| Formula | Space group | Method | Result |
|---|---|---|---|
| La₂Rh₄PdSn₃ | P-4m2, No. 115 | DFT-r2SCAN | energy above the hull (EAH) 66 meV/atom; cohesive energy of the solid 5.09 eV per atom; density of states at the Fermi level 0.52 per eV per atom; unenhanced Sommerfeld coefficient γ 12.3 mJ/(mol K²); ρ_calc 9.10 g/cm^3; formation energy per atom including spin-orbit coupling -0.734 eV per atom |
| B2 ScAl | Pm-3m | PET-OMAD-S (machine-learned potential) | mean coefficient of linear thermal expansion at T = 300 K 13.54 10⁻⁶/K; overall Grueneisen parameter (T = 300 K) 1.510; isobaric heat capacity at 300 K 45.90 J/(mol K); entropy at 298.15 K 52.90 J/(mol K) |
| HfCoRuIn | F-43m, No. 216 | DFT-r2SCAN | energy above the hull (EAH) 88 meV/atom; cohesive energy of the solid 5.32 eV per atom; density of states at the Fermi level 0.14 per eV per atom; unenhanced Sommerfeld coefficient γ 1.28 mJ/(mol K²); ρ_calc 11.85 g/cm^3; formation energy per atom including spin-orbit coupling -0.377 eV per atom |
| Co₂₈Al | I-43m, No. 217 | DFT-r2SCAN | cohesive energy of the solid 4.68 eV per atom; density of states at the Fermi level 0.62 per eV per atom; unenhanced Sommerfeld coefficient γ 42.0 mJ/(mol K²); ρ_calc 8.79 g/cm^3 |